Computed values

formula, space group, method, electronic heat capacity coefficient γ [mJ/(mol K²)]
CoNiP4V2, P-3m1, PBEsol+DMFT, 12.344